Simulation summary

1. corundum vanadium sesquioxide: CHGNet 0.3.0 (machine-learned potential) (remark: doubtful: it relaxed to a cell whose proportions differ from the given one's by over 8%) volume of the conventional unit cell (hexagonal axes, 30 atoms) 322.6 Å³, volume per atom 10.75 Å³